DFT results

Sc2Hf2Zr in Cmcm; r²SCAN; states at the Fermi level 1.36 per eV per atom
Ti2PdCu in P4/mmm; r²SCAN; volume 14.9 Å³ per atom
La2YSnO in P4/mmm; r²SCAN; colour CIELAB (L*) 72; colour CIELAB (a*) -1; colour CIELAB (b*) 0.00; colour CIELAB (C*) 1
Y2Cu4GaSi3 in P-4m2; r²SCAN; bulk modulus 119 GPa
Na2RaP2 in I4/mmm; r2SCAN+rVV10; formation energy -0.73 eV per atom
CoAt2 in I-42d; r2SCAN+rVV10; energy above hull 0.0 meV/atom; density 7.01 g/cm³; formation energy with spin-orbit coupling 0.076 eV/atom
Li3Tl3CdBr8 in R-3m; HSE06; calculated least direct gap 3.56 eV; calculated band gap with spin-orbit coupling 2.56 eV; calculated least direct gap with spin-orbit coupling 3.34 eV
Sr2RhInN in P4/mmm; r²SCAN; field gradient Vzz (In) -4.03 ×10²¹ V/m²; field gradient's asymmetry (In) 0.00; quadrupole coupling size (In) 75.3 MHz; highest NQR line (In) 12.5 MHz; field gradient Vzz (N) -3.97 ×10²¹ V/m²; field gradient's asymmetry (N) 0.00
Tl2Cu2ZrSe4 in C2/m; r²SCAN; energy above hull 3 meV/atom; cohesive energy 3.88 eV/atom; density 7.36 g/cm³; formation energy with spin-orbit coupling -0.760 eV/atom
(10-2)-oriented YSbO4 surface in P-1; r²SCAN; surface energy 1.39 J/m²
Na5GdMo4O16 in I41/a; r²SCAN; mean on site force constant (Na) 50 N/m; mean on site force constant (Gd) 202 N/m; mean on site force constant (Mo) 949 N/m; mean on site force constant (O) 253 N/m
KGe in I41/acd; r²SCAN; mean electron effective mass 0.38 electron masses